Computed values

Formula	Space group	Method	Result
tetragonal NaAg2Cl3	I4/mmm	r2SCAN+D4	unit cell volume 254.4 Å³; number of formula units Z 2; volume per atom 21.20 Å³
rhombohedral PbGe4S2Se3	R3m	PET-OMAD-S (machine-learned potential)	unit cell volume (hexagonal axes, Z = 3) 659.7 Å³
tetragonal In2PAs	P-4m2	DFT (PBE)	unit cell volume 112.0 Å³; number of formula units Z 1; volume per atom 27.99 Å³
monoclinic W2NbMoGe2Si6	Pm	PET-MAD-S 1.6 (machine-learned potential)	unit cell volume 168.0 Å³; number of atoms in the cell 12; volume per atom 14.00 Å³